Simulation summary

With r²SCAN, we obtain for a (100)-oriented TlHBr2 surface (space group I4/mcm) (7.3 Å thick film) an E_surf of 0.08 J/m2. With r²SCAN, we obtain for a (100)-oriented Mg2Pd3As2 surface (space group C2/m) (9.5 Å thick film) an E_surf of 0.79 J/m2. Calculations on the (110) surface of Zr4Os2N (space group Fd-3m) with r²SCAN yield an E_surf of 2.25 J/m2. With r²SCAN, we obtain for the (100) surface of AlTi3N4 (space group Pm-3m) an E_surf of 1.39 J/m2.